Rh₇Pd₆ (space group #166) by r²SCAN -> density 11.46 g/cm³, energy above competing phases 241 meV/atom, cohesive energy 4.58 eV/atom, states at Fermi level 1.22 per eV per atom